First-principles data

DFT-HSE06 run on bixbyite In2O3 in Ia-3, N on O's site next to interstitial H (remark: N_O–H_i(+6) is lower with its parts further apart; N_O–H_i(+6) may not be converged; the host may rearrange around N_O–H_i(+6)) finished: total magnetisation (charge state +6) = 0 Bohr magnetons